Computed values

Compound & Symmetry & Case & Functional & Frequency below which heat is carried in 100 nm grains (50%) [cm-1] & Frequency below which heat is carried in 100 nm grains (90%) [cm-1] \\
\hline
lithium orthotitanate & Cmcm & at 600 K & DFT (r2SCAN) & 116 & 316 \\
GaInLa$_2$O$_6$ & P2$_1$/c & at 600 K & DFT (r2SCAN) & 63 & 295 \\
HoOCl & P4/nmm & at 300 K & DFT (r2SCAN) & 107 & 447 \\
MnSrN$_2$ & P2$_1$/c & at 600 K & DFT (r2SCAN) & 61 & 256 \\
Sr3AlO4F & I4/mcm & at 300 K & DFT (r2SCAN) & 124 & 406 \\
AsP & R-3m & at 300 K & r²SCAN+rVV10 & 104 & 157 \\
BiGd$_3$O$_7$ & P$\bar{1}$ & at 300 K & DFT (r2SCAN) & 55 & 250 \\
nickel(II) niobate & P321 & at 600 K & r²SCAN+U & 71 & 237 \\
Mg$_2$Ge$_3$O$_8$ & C2/m & at 600 K & DFT (r2SCAN) & 100 & 304 \\
CdAg$_2$GeS$_4$ & Pna2$_1$ & at 300 K & DFT (r2SCAN) & 22 & 89 \\
ZnTbCsSe$_3$ & Cmcm & at 600 K & r²SCAN+rVV10 & 44 & 136 \\
CrInO$_3$ & Pnma & at 600 K & r²SCAN+U & 84 & 419 \\
CrMnCuS$_4$ & Imma & at 300 K & DFT (r2SCAN) & 76 & 178 \\
CrS2 & R3m & at 300 K & r²SCAN+rVV10 & 135 & 214 \\
Sc$_2$Te$_5$O$_{13}$ & P$\bar{1}$ & at 300 K & r²SCAN+rVV10 & 44 & 182 \\
Ta$_4$PbO$_{11}$ & R32 & at 300 K & DFT (r2SCAN) & 88 & 293 \\
BaP$_3$ & C2/m & at 300 K & r²SCAN+rVV10 & 51 & 119 \\
AlPSe & C2/m & at 300 K & r²SCAN+rVV10 & 80 & 164 \\
Bi2Te2S & R3m & at 300 K & r²SCAN+rVV10 & 33 & 88 \\
HfLa$_2$Se$_5$ & Pnma & at 300 K & DFT (r2SCAN) & 43 & 120 \\
Ca2AlGeP & P21/m & at 300 K & DFT (r2SCAN) & 78 & 191 \\
Ba$_4$GeP$_4$ & P$\bar{4}$3n & at 300 K & r²SCAN+rVV10 & 33 & 57 \\
Sr2Ca3As4 & P21/c & at 300 K & r²SCAN+rVV10 & 51 & 133 \\
LaInTe2 & Amm2 & at 300 K & r²SCAN+rVV10 & 55 & 104 \\
SnBeN$_2$ & I$\bar{4}$2d & at 600 K & DFT (r2SCAN) & 103 & 392 \\
Sr$_6$Se$_5$S & C2/m & at 300 K & r²SCAN+rVV10 & 75 & 120 \\
magnesium carbodiimide & P6$_3$/mmc & at 600 K & DFT (r2SCAN) & 177 & 292 \\
CrCsP$_2$O$_7$ & P2$_1$/c & at 600 K & r²SCAN+U & 89 & 485 \\
VCr$_3$GaTe$_8$ & R3m & at 300 K & r²SCAN+rVV10 & 37 & 82 \\
TaCuRb$_2$Se$_4$ & Fddd & at 300 K & r²SCAN+rVV10 & 32 & 83 \\
Al$_4$Sc$_2$Sr$_6$O$_{15}$ & C2 & at 300 K & DFT (r2SCAN) & 58 & 351 \\
ZrHf$_3$S$_8$ & R$\bar{3}$m & at 300 K & r²SCAN+rVV10 & 53 & 122 \\